Simulation summary

formula & space group & system & theory & remark & energy of substitution [eV] \\
\hline
tetragonal GaPt$_2$Mg & #123 & Ag$_\text{Pt}$ defect, 1 out of 16 & PET-OMat-S (machine-learned potential) & - & 1.41 \\
hexagonal Y$_2$CN$_2$O$_2$ & #194 & Al$_\text{C}$ defect, 1 out of 6 & DFT-PBEsol & doubtful & 3.65 \\
orthorhombic SnPd$_2$P & #62 & S$_\text{P}$ defect, 1 out of 8 & DFT-HSE06 & doubtful: it includes the strain energy of another functional's geometry & 0.50 \\
monoclinic PbTiO$_3$ (PTO) & #15 & Sn$_\text{Pb}$ defect (site 2 of 2), 1 out of 8 & DFT-HSE06 & doubtful: it includes the strain energy of another functional's geometry & -0.08 \\
trigonal NbS (niobium monosulfide) & #156 & In$_\text{Nb}$ defect, 1 out of 18 & DFT-PBEsol & - & 3.31 \\
tetragonal SnCd$_2$SiAs$_4$ & #82 & Pb$_\text{Sn}$ defect, 1 out of 4 & DFT-r2SCAN & - & 0.55 \\
cubic RhIrY$_2$ & #225 & Ag$_\text{Ir}$ defect, 1 out of 8 & DFT-HSE06 & - & 1.43 \\
tetragonal AlGaCu$_2$Te$_4$ & #82 & Sn$_\text{Al}$ defect, 1 out of 4 & rev-vdW-DF2 & doubtful: it includes the strain energy of another functional's geometry & 1.37 \\
triclinic CaGe$_2$O$_5$ & #2 & Re$_\text{Ge}$ defect (site 1 of 3), 1 out of 8 & PET-OMat-S (machine-learned potential) & - & 1.59 \\
tetragonal Zn$_2$Cd$_3$Mg$_3$S$_8$ & #81 & Be$_\text{Mg}$ defect (site 1 of 2), 1 out of 6 & DFT-r2SCAN & - & 1.17 \\
rhombohedral Ag$_3$NO$_3$Se & #161 & Pt$_\text{Ag}$ defect, 1 out of 12 & SevenNet-l3i5 (machine-learned potential) & - & 0.95 \\
NbRuCoAg & Pmmm & Au substituting for Co, 1 in 8 & r2SCAN+rVV10 & - & -0.10 \\
tetragonal SnHg$_2$SiAs$_4$ & #82 & Tl$_\text{Hg}$ defect (site 2 of 2), 1 out of 8 & DFT-r2SCAN & - & 0.41 \\
alpha-OsP4 & P21/c & Ru substituting for Os, 1 in 6 & DFT-r2SCAN & - & -0.32 \\
monoclinic In$_2$Ag$_9$Sr$_3$ & #12 & Mg$_\text{In}$ defect, 1 out of 4 & DFT-r2SCAN & - & 0.14 \\
In₄GaAlSb₆ & Pmm2 & indium-site cadmium (site 2 of 4), 1 in 8 & DFT-PBEsol & doubtful & -0.01 \\